DFT results

Crystal	Space group	Case	Theory	Remark	Result
AgAlZr$_2$	P4/mmm, No. 123	ε = +1.5% along [110], all other strain components zero	DFT (LDA)	doubtful: the average over energy may be far from the value at the Fermi level itself, and can even change the other way	density of states N(E) averaged over approximately E$_F$ ± 0.2 eV 0.849 states/eV per atom
Mo2MnS2Se4	P3m1	-	DFT-r2SCAN	not the ground state	density of states N(E) averaged over approximately E$_F$ ± 0.2 eV 0.192 states/eV per atom; spin polarisation in the vicinity of the Fermi level 87.85 %; highest spin magnetic moment among all atomic sites 3.332 μ_B